DFT results

Formula & Space group & Theory & Result \\
\hline
Nb$_{3}$Mo$_{2}$Co & Cmmm, #65 & PBEsol & unit cell volume (24 atoms) 372.7 Å³ \\
CeFe2Al10 & Cmcm & r2SCAN & unit cell volume (52 atoms) 811.2 Å³ \\